DFT results

r2SCAN run on La₂P₃ (space group #166) finished: smallest phosphorus–phosphorus separation d_min = 2.44 angstrom, NN La–P separation = 3.02 angstrom
r2SCAN + spin-orbit coupling run on CuAlCr₄Se₈ (space group #216) finished: m_orb(Cu) for M ∥ a = 0.006 μB, m_orb(Cr) for M ∥ a = -0.003 μB
r2SCAN+U run on GaVO₂ (space group #12) finished: D(EF) = 0.055 per eV per atom
r2SCAN+rVV10 run on InGaS3 (space group Cmc21) finished: crystallographic density Dx = 4.18 g/cm^3, signed distance to the hull of all other phases (positive above) = -9 meV atom⁻¹, atomization energy per atom = 3.78 eV atom⁻¹